Simulation summary

NiMnSb(111)/rhombohedral InSe(0001) junction by r²SCAN+rVV10 => minimum interfacial distance 2.37 Å, potential step due to the interface dipole -1.07 eV